Calculated properties

| crystal | space group | functional | result |
|---|---|---|---|
| Na3Mn2SbO6 | C2/m | r2SCAN+U | calculated lowest direct bandgap 1.80 eV |
| hexagonal FeScO3 | P63cm | r2SCAN+U | ρ_calc 4.44 g/cm^3; decomposition energy ΔE_d (compound minus competing phases) 23 meV/atom |